Computed values

| Formula | Space group | Functional | Result |
|---|---|---|---|
| Al4GaAs5 | Imm2 | HISS+SOC | unit cell volume 452.2 Å³; number of atoms in the cell 20 |
| tetragonal Cd1 Sn1 Te4 Zn2 | I-4 | PBEsol | unit cell volume 530.0 Å³; number of formula units Z 2; volume per atom 33.13 Å³ |
| Rb3LiI8 | Cm | r²SCAN | unit cell volume 1192 Å³; number of atoms in the cell 24; volume per atom 49.66 Å³ |
| C15 NaPt2 | Fd-3m | PBEsol | unit cell volume (24 atoms) 418.2 Å³ |